Within SevenNet-0 (machine-learned potential), Pb$_2$B$_2$SiO$_7$ (P$\bar{4}$2$_1$m) is found to have a conventional cell volume (24 atoms) of 285.4 Å³.

ordered Sc$_{0.5}$Ga$_{0.5}$N (P3m1) was studied in DFT (PBEsol), where its unit cell volume (4 atoms) equals 51.82 Å³.